Simulation summary

H6Cd2SeSBr6 [P1] / rev-vdW-DF2 / mixing enthalpy with respect to P1 H3CdSBr3 and P1 H3CdSeBr3: 0.083 meV per atom